DFT results

At the HSE06 hybrid DFT level, Al4BP5 in R3m shows a unit cell volume (hexagonal axes) of 563.1 Å³, a number of atoms in the cell of 30 and a volume per atom of 18.77 Å³.
According to MACE-MPA-0+D3(BJ) (machine-learned potential), trigonal CsPdO6I in P312, trigonal has a unit cell volume (Z = 1) of 160.1 Å³.
At the r2SCAN+rVV10 level, triclinic PtH2Br4 in P-1, triclinic shows a unit cell volume of 162.7 Å³ and a number of formula units Z of 1.
According to rSCAN, RuAl2 in Fddd has a unit cell volume (Z = 8) of 329.8 Å³.
According to DFT (PBEsol), Zr2NO in R-3m has a unit cell volume (hexagonal axes, 12 atoms) of 141.8 Å³ and a volume per atom of 11.82 Å³.
According to DFT (PBEsol), tetragonal CaZn4Al2 in I4/mmm, tetragonal has a unit cell volume (14 atoms) of 236.1 Å³.
According to Stillinger-Weber (force field), orthorhombic Hg2ZnSeTe2 in Imm2, orthorhombic has a unit cell volume (12 atoms) of 358.0 Å³.
At the PET-OMat-S+D3(BJ) (machine-learned potential) level, monoclinic GeSSe in Cc, monoclinic (remark: doubtful: it relaxed to a cell whose proportions differ from the given one's by over 8%) shows a unit cell volume of 294.2 Å³ and a number of formula units Z of 4.
According to PET-OMAD-S (machine-learned potential), rhombohedral NaScAg2Cl6 in R3, rhombohedral has a unit cell volume (hexagonal axes, Z = 3) of 697.8 Å³.
According to DFT (PBEsol), tetragonal Ag2GaBS4 in I-4, tetragonal has a unit cell volume (Z = 2) of 292.1 Å³.
At the r2SCAN+rVV10 level, In6Te2Se7 in Cm shows a unit cell volume of 872.1 Å³ and a number of atoms in the cell of 30.
At the r2SCAN+rVV10 level, LuAg3Br6 in P2/m shows a unit cell volume of 2208 Å³ and a number of formula units Z of 8.
At the r2SCAN+U+rVV10 level, corundum-type Rh2O3 shows a unit cell volume (hexagonal axes) of 314.7 Å³, a number of formula units Z of 6 and a volume per atom of 10.49 Å³.
According to DFT (PBEsol), orthorhombic Na2SeO4 in Fddd, orthorhombic has a unit cell volume (56 atoms) of 783.1 Å³.
According to r2SCAN meta-GGA, LiNb2O5 in Pnma has a unit cell volume of 429.1 Å³ and a number of atoms in the cell of 32.
According to DFT-LDA, hexagonal TiWInC in P-6m2, hexagonal has a unit cell volume (8 atoms) of 112.8 Å³.
At the DFT (PBEsol) level, monoclinic Au4Te2SeS in Cm, monoclinic shows a unit cell volume of 383.5 Å³, a number of formula units Z of 2 and a volume per atom of 23.97 Å³.
At the r2SCAN+rVV10 level, Hg2Ta3Se6 in Pc shows a unit cell volume of 518.8 Å³ and a number of formula units Z of 2.
At the r2SCAN+U+rVV10 level, FeCl2 in I-42d shows a unit cell volume of 301.8 Å³ and a number of atoms in the cell of 12.
According to PET-MAD-S 1.6 (machine-learned potential), monoclinic Cu2GeS3 has a unit cell volume (24 atoms) of 438.8 Å³.
According to r2SCAN meta-GGA, rhombohedral Ni3Cu7 in R-3m, rhombohedral has a unit cell volume (hexagonal axes, 30 atoms) of 333.3 Å³ and a volume per atom of 11.11 Å³.
According to PET-OMAD-S (machine-learned potential), monoclinic HgZn4S2Se3 in Cm, monoclinic has a unit cell volume of 445.2 Å³ and a number of formula units Z of 2.
According to DFT (PBEsol), orthorhombic TaSi3CGe3 in Pmm2, orthorhombic has a unit cell volume of 124.5 Å³, a number of atoms in the cell of 8 and a volume per atom of 15.56 Å³.
At the BEEF-vdW level, rhombohedral Ti4C3O in R-3m, rhombohedral shows a unit cell volume (hexagonal axes) of 245.8 Å³ and a number of atoms in the cell of 24.